Compound, Symmetry, Case, Theory, Remark, Result, expt.
monoclinic NSe, C2/c, under an applied pressure of 2 GPa, r²SCAN+D3(BJ), -, lowest optical-branch frequency at the BZ center (negative for an imaginary mode) 39.98 cm^-1, -
Nb4Ge3Sn, Pm, -, PET-OMAD-S (machine-learned potential), -, lowest optical-branch frequency at the BZ center (negative for an imaginary mode) -95.35 cm^-1, -
tetragonal HgZnSeTe, P-4m2, -, PET-OMat-S (machine-learned potential), -, lowest optical-branch frequency at the BZ center (negative for an imaginary mode) 25.49 cm^-1, -
tetragonal KLiZnSe2, I-4m2, -, DFT-PBEsol, -, lowest optical-branch frequency at the BZ center (negative for an imaginary mode) 79.88 cm^-1; mean clamped-ion dielectric constant 5.313; long-wavelength index of refraction (isotropic average) 2.305, -
rhombohedral Li3MoO3F3, R3, "(0001) biaxial strain, ε = +2%", DFT-PBEsol, -, lowest optical-branch frequency at the BZ center (negative for an imaginary mode) 145.7 cm^-1; mean clamped-ion dielectric constant 2.955; long-wavelength index of refraction (isotropic average) 1.719; birefringence Δn (ne − no) -0.133, -
Ti3VAl2N2, P3m1, -, PET-MAD-S 1.6 (machine-learned potential), -, lowest optical-branch frequency at the BZ center (negative for an imaginary mode) 106.8 cm^-1, -
monoclinic KAsF4, C2, -, DFT-PBEsol, -, lowest optical-branch frequency at the BZ center (negative for an imaginary mode) 74.55 cm^-1; mean clamped-ion dielectric constant 2.225; long-wavelength index of refraction (isotropic average) 1.492, -
hexagonal AuCuGa2O4, P-6m2, under an applied pressure of 8 GPa, DFT-HSE06, -, lowest optical-branch frequency at the BZ center (negative for an imaginary mode) 44.47 cm^-1, -
rhombohedral CaB2HfO6, R-3c, "(0001) biaxial strain, ε = -2.4%", DFT-PBEsol, -, lowest optical-branch frequency at the BZ center (negative for an imaginary mode) 46.48 cm^-1; mean clamped-ion dielectric constant 3.425; long-wavelength index of refraction (isotropic average) 1.851; birefringence Δn (ne − no) -0.105, -
trigonal MgO, P3m1, -, DFT-PBEsol, -, "lowest optical-branch frequency at the BZ center (negative for an imaginary mode) 84.03 cm^-1; lattice thermal conductivity at room temperature, averaged over x, y and z 66.59 W m⁻¹ K⁻¹; lattice thermal conductivity perpendicular to the c axis at room temperature 74.74 W m⁻¹ K⁻¹; direction-averaged lattice contribution to the thermal conductivity at room temperature with every element isotopically pure 73.18 W m⁻¹ K⁻¹", "MgO (cubic, Fm-3m): thermal conductivity = 36 W/(m K), thermal conductivity = 37.7 W/(m K) (311 K)"
hexagonal HfSe, P-6m2, using the TiSe cell parameters, DFT-PBEsol, -, lowest optical-branch frequency at the BZ center (negative for an imaginary mode) 270.7 cm^-1, -
orthorhombic ScAgAlSn, Pmmm, -, PET-OMat-S (machine-learned potential), -, lowest optical-branch frequency at the BZ center (negative for an imaginary mode) 71.23 cm^-1, -
orthorhombic TaNbP2, Pmm2, "+1.5% equibiaxial strain in (010), other strain components zero", PET-OMat-S (machine-learned potential), -, lowest optical-branch frequency at the BZ center (negative for an imaginary mode) 78.10 cm^-1, -
monoclinic BaCaN4, C2, "(001) biaxial strain, ε = -3%", DFT-HSE06, "doubtful: the k-mesh, or the interpolation on it, may be too coarse", lowest optical-branch frequency at the BZ center (negative for an imaginary mode) 125.6 cm^-1, -
hexagonal DyAu3Ga2, P6/mmm, -, MACE-MPA-0 (machine-learned potential), -, lowest optical-branch frequency at the BZ center (negative for an imaginary mode) -53.52 cm^-1, -
Sc2Mg, Cmcm, -, DFT-HSE06, -, lowest optical-branch frequency at the BZ center (negative for an imaginary mode) 72.95 cm^-1, -